GeO2 [C2/c] / PBEsol / unit-cell volume 377.0 Å³ / number of atoms in the cell 24
pyrite-type MgSe2 / LDA / unit-cell volume 262.8 Å³ / number of atoms in the cell 12
V3Co [#223] / PBEsol / unit-cell volume (Z = 2) 96.60 Å³
CdCl2 [#58] / PBEsol / unit-cell volume (6 atoms) 146.0 Å³
Ag2CuPSe4 [#82] / HSE06 / unit-cell volume 378.9 Å³ / number of formula units Z 2 / volume per atom 23.68 Å³
LaCo2Ge2 [#139] / LDA / unit-cell volume (10 atoms) 162.2 Å³
Mg3As2 [#122] / r2SCAN+rVV10 / unit-cell volume 472.4 Å³ / number of atoms in the cell 20 / volume per atom 23.62 Å³
Ba3Sr5Sn16 [#6] / PBEsol / unit-cell volume 757.4 Å³ / number of formula units Z 1 / volume per atom 31.56 Å³